crystal	space group	case	method	result
Fe14GaMn	Cmmm	-	r²SCAN	ρ 7.87 g/cm3
IrLiSn4	I4/mcm	electron carriers	HSE06 with spin–orbit coupling	maximum PF/τ at room temperature 14 ×10¹⁰ W/(m K² s); maximum PF/τ at 600 K 22 ×10¹⁰ W/(m K² s); maximum PF/τ at 900 K 21 ×10¹⁰ W/(m K² s)